r2SCAN+D3(BJ) gives Ga₂AlLi₃O₆ (space group Cm, #8) a formation energy of -2.27 eV/atom.
r2SCAN+rVV10 gives Mo₂V₂LiNaO₁₂ (space group P1, #1) a formation energy of -2.30 eV/atom.
r2SCAN gives tetragonal Cr₂B a formation energy of -0.22 eV/atom.
HSE06 gives SnGa₄Sb₂Te (space group I4̄, #82) a formation energy of -0.22 eV/atom.
HSE06 gives In11Ga12Sn2P23 (space group P3m1) a formation energy of -0.35 eV/atom.
r2SCAN predicts that Al₂InVSr₂S₈ (space group P4̄2m, #111) has a formation energy of -1.54 eV/atom.
LDA predicts that RhNbBaO₆ (space group P312, #149) (remark: doubtful: it includes the strain energy of another functional's geometry) has a formation energy of -2.35 eV/atom.
r2SCAN gives CuNi₈ (space group I4/mmm, #139) a formation energy of 0.03 eV/atom.
RPA@r2SCAN predicts that Bi₂SiN₂O₂ (space group P3̄m1, #164) has a formation energy of -0.27 eV/atom.
AM05 predicts that Cd5Zn2Se7 (space group R3m) (remark: doubtful: it includes the strain energy of another functional's geometry) has a formation energy of -0.56 eV/atom.
r2SCAN gives Hf4ZrVN4 (space group Cm) a formation energy of -1.48 eV/atom.
HSE06 gives YLiSSe (space group R3m, #160) a formation energy of -1.99 eV/atom.
r2SCAN+rVV10 gives RbHoSnTe3 (space group P21/m) a formation energy of -1.17 eV/atom.
N12 predicts that Nb₂ScB₄ (space group Immm, #71) (remark: doubtful: it includes the strain energy of another functional's geometry) has a formation energy of -0.99 eV/atom.
r2SCAN+rVV10 gives AlK₂P₂S₇ (space group C2/m, #12) a formation energy of -0.94 eV/atom.
optPBE-vdW gives TaMnIrAl (space group F-43m) a formation energy of -0.63 eV/atom.
HSE06 predicts that HgZn₂YMg (space group I4̄m2, #119) has a formation energy of -0.32 eV/atom.
BEEF-vdW predicts that IrLaSi (space group P4/nmm, #129) has a formation energy of -0.92 eV/atom.
rev-vdW-DF2 predicts that TiVSe₃Te (space group Pm, #6) has a formation energy of -0.81 eV/atom.
r2SCAN predicts that spinel Al₂ZnS₄ has a formation energy of -1.20 eV/atom.
r2SCAN predicts that HgZn₂Te₃ (space group P1, #1) has a formation energy of -0.30 eV/atom.
SevenNet-l3i5 (machine-learned potential) predicts that Ag2ZrF6 (space group P-31m) has a formation energy of -2.56 eV/atom.
HSE06 predicts that Al₅NbTi₂ (space group I4/mmm, #139) (remark: doubtful: it includes the strain energy of another functional's geometry) has a formation energy of -0.46 eV/atom.
PET-OMat-S (machine-learned potential) predicts that CsRbCu2H4 (space group F-43m) has a formation energy of -0.08 eV/atom.